Simulation summary

When F-43m ZnS(110) on R-3c LaAlO3(10-14) is calculated with r2SCAN+rVV10, the work of separation is 1.37 J/m², the shortest distance across is 1.99 Å and the interface dipole is 1.26 eV.

We ran r2SCAN with HSE06 band edges on an O vacancy (V_O) in LaAlO3 (No. 63) (Wyckoff position 8f (0, 0.31, 0.09)) and found that its unpaired electrons (charge +2) is 0.00, its unpaired electrons (charge +1) is 1, its unpaired electrons (charge 0) is 0.00, its unpaired electrons (charge -1) is 1 and its unpaired electrons (charge -2) is 2.